Simulation summary

DFT (PBE) run on KAgSe in P4/nmm finished: volume of the unit cell (6 atoms) = 161.3 Å³
r2SCAN+rVV10 run on BaMg5In2Te in I4/mmm finished: conventional cell volume = 995.0 Å³, number of atoms in the cell = 36, volume per atom = 27.64 Å³
PET-MAD-S 1.6 (machine-learned potential) run on CaLaLiIn in P-43m finished: volume of the unit cell = 464.8 Å³, number of atoms in the cell = 16
rVV10 run on CClN in I4mm finished: cell volume = 135.0 Å³, number of formula units Z = 2, volume per atom = 22.50 Å³
DFT (PBE) run on Er6Ni16Al7 in Fm-3m finished: conventional cell volume (116 atoms) = 1708 Å³, volume per atom = 14.72 Å³
DFT (PBE) run on InAl4BN6 in P3m1 finished: unit cell volume (Z = 1) = 128.8 Å³
r2SCAN+rVV10 run on Cd2In2Te5 in P2_1 finished: conventional cell volume = 630.4 Å³, number of atoms in the cell = 18, volume per atom = 35.02 Å³
r2SCAN+rVV10 run on Pu4C2Br5 in C2/m finished: unit cell volume (22 atoms) = 545.2 Å³, volume per atom = 24.78 Å³
r2SCAN meta-GGA run on AlB2-type manganese diboride in P6/mmm finished: unit cell volume (Z = 1) = 23.61 Å³
r2SCAN meta-GGA run on TiSi4C5 in Imm2 finished: unit cell volume (20 atoms) = 217.5 Å³
SCAN run on RbSrMg4 in F-43m finished: unit-cell volume = 804.9 Å³, number of atoms in the cell = 24
mBEEF run on potassium hexafluoroosmate(V) in R-3m finished: unit cell volume (hexagonal axes, 24 atoms) = 365.3 Å³
r2SCAN meta-GGA run on K2MgMn2P2F2 in I4/mmm finished: unit cell volume = 304.4 Å³, number of atoms in the cell = 18, volume per atom = 16.91 Å³
PET-OMAD-S (machine-learned potential) run on SiGe in Cm finished: cell volume = 339.6 Å³, number of formula units Z = 8
r2SCAN meta-GGA run on FePt2Ni6 in C2/m finished: conventional cell volume = 214.0 Å³, number of atoms in the cell = 18
r2SCAN+rVV10 run on PdSeS in Cm finished: conventional cell volume = 116.3 Å³, number of atoms in the cell = 6, volume per atom = 19.39 Å³
r2SCAN+rVV10 run on LaMg2MnGaP4 in P2_1/m finished: unit cell volume (Z = 2) = 333.4 Å³
DFT (PBE) run on WC-type niobium(III) nitride finished: unit cell volume = 21.86 Å³, number of formula units Z = 1
r2SCAN meta-GGA run on Ba4AsI5 in Immm finished: volume of the conventional unit cell = 947.0 Å³, number of atoms in the cell = 20, volume per atom = 47.35 Å³
r2SCAN meta-GGA run on monoclinic lanthanum scandium borate in C2/c finished: volume of the conventional unit cell (Z = 4) = 889.6 Å³, volume per atom = 11.12 Å³
PET-MAD-S 1.6 (machine-learned potential) run on spinel cadmium indium oxide finished: volume of the unit cell (56 atoms) = 776.9 Å³, volume per atom = 13.87 Å³
PET-OMat-S (machine-learned potential) run on CrFeCoPb in F-43m finished: conventional cell volume (Z = 4) = 228.1 Å³
DFT-LDA run on Ga2Al2PAs3 in R3m finished: volume of the unit cell (hexagonal axes) = 516.7 Å³, number of atoms in the cell = 24
r2SCAN+rVV10 run on KLi2LaSb2 in P-3m1 finished: conventional cell volume (Z = 1) = 172.1 Å³